DFT results

B3 MgTe, (110)-oriented surface / DFT-r2SCAN / valence band maximum below the vacuum level: 6.11 eV
ZnCoF6 in R-3, (0001) surface, ending in half a plane of Zn over 3 F, from the bulk band edges / r2SCAN+U / valence band maximum below the vacuum level: 10.47 eV
GaSF in #160, sheet, 2 layers / HISS (remark: doubtful) / valence band maximum below the vacuum level: 4.58 eV
half-Heusler TiCoAs, (111)-oriented surface, top layer Ti, then Co, from the bulk band edges / DFT-HSE06 / valence band maximum below the vacuum level: 4.49 eV
reidite (ZrSiO4) in #88, (110)-oriented surface, top layer 2 O, then ZrSi, from the bulk band edges / DFT-HSE06 / valence band maximum below the vacuum level: 8.57 eV
cesium hydride (CsH) in #194, (10-10)-oriented surface, 7.4 Å film / DFT-r2SCAN / valence band maximum below the vacuum level: 2.37 eV
indium aluminum phosphide (In3AlP4) in #215, (110)-oriented surface, top layer InAlP2, then P, from the bulk band edges / DFT-HSE06 / valence band maximum below the vacuum level: 5.85 eV
YPS in Pnma, (101) surface, ending in Y over Y and S, from the bulk band edges / DFT-HSE06 / valence band maximum below the vacuum level: 4.28 eV